| Compound | Space group | Theory | Result | measured |
|---|---|---|---|---|
| O3 S1 | Ama2, No. 40 | r2SCAN+rVV10 | density ρ 2.65 g/cm³; ΔE vs. competing phases 34 meV per atom; cohesive energy 4.04 eV atom⁻¹ | O3 S1 (phase not stated): cohesive energy 1480.8 kJ/mol (298 K); O3 S1 (γ, Pna21): density 2.29 g/cm³ |
| Ac1 Bi1 Te1 | P4/nmm, No. 129 | rev-vdW-DF2 | density ρ 8.92 g/cm³; ΔE vs. competing phases -82 meV per atom; electronic DOS g(E_F) 0.19 per eV per atom | - |